First-principles data

Compound	Symmetry	Method	Remark	Result
Ti7N8	Cmmm	r²SCAN	-	total magnetic moment 0.00 μB/formula unit
FeRu3	C2/m	HSE	not the ground state	total magnetic moment 2.24 μB per formula unit
MnCoPtAu6	Cm	GGA-PBEsol	another spin order may be lower	magnetic moment 6.10 μB/formula unit
chalcopyrite CdSiAs2	-	r²SCAN	-	total magnetic moment per formula unit 0.00 μB
LiPbF3	R-3	r²SCAN+rVV10	-	magnetic moment per formula unit 0.00 μB
Cs2Fe2I5Br	Cm	r²SCAN	another spin order may be lower	total magnetic moment 8.0 μB per formula unit
EuIrPt	Imma	vdW-DF-cx+U+SOC	-	net moment 6.83 μB/formula unit
Ti4NbIn3	I4/mmm	r²SCAN	-	net magnetic moment per f.u. 0.00 μB